Calculated properties

According to DFT-LDA, BaS6 (#15) has a conventional cell volume of 668.9 Å³ and a number of formula units Z of 4. According to r²SCAN+rVV10, GeAsSe (Amm2) has a unit cell volume (Z = 4) of 311.9 Å³ and a volume per atom of 25.99 Å³. At the r²SCAN+rVV10 level, NbRb2Br5Cl (#107) shows a conventional cell volume (Z = 2) of 567.0 Å³ and a volume per atom of 31.50 Å³. According to DFT (PBEsol), Fe4RuV5 (#123) has a cell volume of 118.1 Å³ and a number of atoms in the cell of 10. At the DFT-LDA level, HgCdMgTe3 (#115) shows a unit cell volume of 396.8 Å³ and a number of formula units Z of 2. According to optPBE-vdW, Pb2Cd4Se3STe2 (#5) has a unit cell volume of 838.7 Å³ and a number of formula units Z of 2. According to PBEsol+D3(BJ), alpha-LaS2 (#14) has a unit cell volume of 256.8 Å³ and a number of formula units Z of 4. According to r2SCAN meta-GGA, orthorhombic CaKCl3 has a unit cell volume (Z = 4) of 571.6 Å³ and a volume per atom of 28.58 Å³. According to optB86b-vdW, Mg2InAsI4 (P3m1) has a volume of the conventional unit cell (Z = 1) of 259.8 Å³ and a volume per atom of 32.47 Å³. According to r2SCAN meta-GGA, Hg2Ag3Lu (#189) has a conventional cell volume (Z = 1) of 119.8 Å³ and a volume per atom of 19.96 Å³. At the LAK level, Cu3Li (#221) shows a volume of the unit cell of 49.39 Å³, a number of formula units Z of 1 and a volume per atom of 12.35 Å³. At the PET-OMAD-S (machine-learned potential) level, lautite (CuAsS) shows a unit cell volume (12 atoms) of 226.9 Å³.